| formula | space group | method | remark | result | experimental value |
|---|---|---|---|---|---|
| lanthanum scandate | I4/mcm, tetragonal | r2SCAN | - | hull distance 49 meV atom⁻¹; cohesive energy 7.08 eV per atom; ρ 5.84 g/cm^3 | LaScO3 (perovskite, Pnma): density = 5.786 g/cm³ (from unit-cell volume) |
| LaTlCl4 | Pnma, orthorhombic | r2SCAN+rVV10 | - | hull distance 0.0 meV atom⁻¹; cohesive energy 4.31 eV per atom; ρ 5.02 g/cm^3; E_form (SOC) -2.306 eV per atom | - |
| PtCu2Ba2O6 | R-3m, rhombohedral | r2SCAN | - | hull distance 108 meV atom⁻¹; cohesive energy 4.65 eV per atom; ρ 7.25 g/cm^3; E_form (SOC) -1.520 eV per atom | - |
| TlNa3As2 | Ibam, orthorhombic | r2SCAN+rVV10 | - | hull distance 55 meV atom⁻¹; cohesive energy 2.36 eV per atom; ρ 4.15 g/cm^3; E_form (SOC) -0.387 eV per atom | - |
| MgCa2SbAs | Cmc21, orthorhombic | r2SCAN+rVV10 | - | hull distance 11 meV atom⁻¹; cohesive energy 3.59 eV per atom; ρ 3.62 g/cm^3; E_form (SOC) -1.166 eV per atom | - |
| Dy2TbLi3S6 | C2/m, monoclinic | r2SCAN | 4f levels left out | hull distance 0.0 meV atom⁻¹; ρ 4.72 g/cm^3 | - |
| schafarzikite (FeSb2O4) | - | r2SCAN+U | - | hull distance 0.0 meV atom⁻¹; ρ 5.40 g/cm^3; E_form (SOC) -1.505 eV per atom | density = 5.53 g/cm³ (schafarzikite, single crystal) |
| lithium hafnate | C2/c, monoclinic | r2SCAN | - | hull distance 0.0 meV atom⁻¹; cohesive energy 6.01 eV per atom; ρ 6.70 g/cm^3; E_form (SOC) -3.005 eV per atom | formation enthalpy = -1774 kJ/mol (monoclinic, 298 K); Li2HfO3 (Cc): density = 6.54 g/cm³ (directly measured, not X-ray density) |
| K2PrZrP3O12 | P213, cubic | r2SCAN | 4f levels left out | hull distance 25 meV atom⁻¹; ρ 3.39 g/cm^3 | - |
| FeRuTe4 | P2/m | r2SCAN | - | hull distance 20 meV atom⁻¹; cohesive energy 3.56 eV per atom; ρ 8.32 g/cm^3; E_form (SOC) -0.215 eV per atom | - |
| NaAg2AlF8 | C2/m | r2SCAN | - | hull distance 51 meV atom⁻¹; cohesive energy 3.87 eV per atom; ρ 4.34 g/cm^3 | - |
| C8H18I4Si2 | P-1, triclinic | r2SCAN+rVV10 | - | hull distance 42 meV atom⁻¹; cohesive energy 3.95 eV per atom; ρ 2.60 g/cm^3; E_form (SOC) -0.219 eV per atom | - |
| FeCu2SbO6 | P1, triclinic | r2SCAN+U | - | hull distance 73 meV atom⁻¹; ρ 6.27 g/cm^3; E_form (SOC) -1.265 eV per atom | - |
| CuAuGa2O4 | P-6m2 | r2SCAN | - | hull distance 77 meV atom⁻¹; cohesive energy 4.46 eV per atom; ρ 8.40 g/cm^3; E_form (SOC) -1.418 eV per atom | - |
| SnY2At2 | R-3m, rhombohedral | r2SCAN+rVV10 | - | hull distance 0.0 meV atom⁻¹; ρ 6.52 g/cm^3; E_form (SOC) -1.088 eV per atom; N(E_F) including spin-orbit coupling 0.09 per eV per atom | - |
| ThK2Se3 | C2/m, monoclinic | r2SCAN+rVV10 | - | hull distance 0.0 meV atom⁻¹; cohesive energy 4.57 eV per atom; ρ 4.76 g/cm^3; E_form (SOC) -1.852 eV per atom | - |